Calculated properties

DFT-r2SCAN run on rhombohedral RbLi6SbO6 (R-3m, no. 166) finished: ΔE_hull = 0.0 meV per atom, atomisation energy per atom = 4.14 eV per atom, mass density = 4.02 g cm⁻³, ΔE_f with SOC = -2.005 eV per atom
DFT-HSE06 run on tetragonal AuInSe2 (P-42_1m, no. 113) finished: calculated electronic band gap of a single layer = 3.14 eV
r²SCAN+rVV10 shifted to the HSE06 gap run on monoclinic IrI2Cl (C2/m, no. 12) finished: long-wavelength refractive index = 2.49, high-frequency dielectric constant = 6.18, real refractive index (589 nm) = 2.71, birefringence Δn at long wavelengths = 0.357, birefringence at 589 nm = 0.490, E_onset (direct absorption, α = 1/μm) = 2.72 eV
r²SCAN with spin–orbit coupling run on cubic ZrSnF6 (Fm-3m, no. 225), mobile electrons finished: thermoelectric power at 600 K and a carrier density of 1e+18 cm⁻³ = -736 μV K⁻¹, thermoelectric power at 600 K and a carrier density of 1e+19 cm⁻³ = -538 μV K⁻¹, thermoelectric power at 600 K and a carrier density of 1e+20 cm⁻³ = -341 μV K⁻¹, thermoelectric power at 600 K and a carrier density of 1e+21 cm⁻³ = -152 μV K⁻¹
r²SCAN+rVV10 with HSE06 band edges run on orthorhombic LaOS(201)/trigonal Te(10-10) finished: band offset VBM(LaOS) − VBM(Te) = -0.35 eV, band offset CBM(LaOS) − CBM(Te) = 1.76 eV
MACE-MPA-0 (machine-learned potential) run on orthorhombic Cu2CdSnSeTe3 (Aem2, no. 39) finished: ΔE_f = -0.27 eV per atom
DFT-r2SCAN run on Ba2Rh2Cu (Immm) finished: unscreened intraband plasma energy = 3.16 eV, lowest principal unscreened plasma frequency = 1.85 eV, lowest plasmon energy ħω_pl = 8.97 eV, α_s (opaque sample) = 48 %, light transmittance τ_v of a 10 nm layer = 29 %, bandwidth of hyperbolic dispersion = 0.00 eV
r²SCAN+rVV10 run on tetragonal FeCu8 (I4/mmm, no. 139), (100) face, 7.6 Å thick film (remark: not the ground state) finished: DOS near E_F (about ±0.2 eV) = 0.602 states/eV per atom, maximum spin magnetic moment on a single atom = 3.156 μ_B
r²SCAN with HSE06 band edges run on Sr3InRhO6 (R-3c), N on O's site finished: no. of unpaired electrons for defect charge 0 = 1, no. of unpaired electrons for defect charge -1 = 0.00
DFT-r2SCAN run on orthorhombic Y3Ni (Pnma, no. 62) finished: magnetic moment = 0.18 μ_B/atom
DFT-r2SCAN run on hexagonal BaAg3In2 (P6/mmm, no. 191) finished: real part of the dielectric function at 633 nm = -12, optical dielectric constant (imaginary part, 633 nm) = 19
HSE06 with spin–orbit coupling run on monoclinic La2O(CN2)2 (C2/c, no. 15), hole transport finished: thermoelectric power at 900 K and a carrier density of 1e+18 cm⁻³ = 797 μV K⁻¹, thermoelectric power at 900 K and a carrier density of 1e+19 cm⁻³ = 598 μV K⁻¹, thermoelectric power at 900 K and a carrier density of 1e+20 cm⁻³ = 400 μV K⁻¹, thermoelectric power at 900 K and a carrier density of 1e+21 cm⁻³ = 204 μV K⁻¹
r²SCAN+rVV10 run on AgPdBr3 (P-1) finished: ΔE_hull = 29 meV per atom, atomisation energy per atom = 2.80 eV per atom, mass density = 5.73 g cm⁻³
rVV10 run on trigonal InSnS3 (P-31m, no. 162) finished: compression modulus = 32 GPa
DFT-r2SCAN run on cadmium silicon diphosphide chalcopyrite, uniaxially strained by +3.6% along [110] finished: E_strained − E_unstrained = 8.384 meV per atom, uniaxial tensile stress (negative in compression) = 3.417 GPa
DFT-r2SCAN run on chalcopyrite magnesium silicon diphosphide (I-42d, no. 122), point defect Ir_Mg, 1 of 10 replaced finished: energy of substitution = 2.19 eV